Crystal & Symmetry & Method & Result \\
\hline
TiZrO4 & Pmn2_1 & DFT-r2SCAN & volume of the unit cell 154.0 Å³; number of atoms in the cell 12 \\
Ag3Sb & Pmm2 & DFT-PBE & volume of the unit cell (4 atoms) 80.46 Å³; volume per atom 20.11 Å³ \\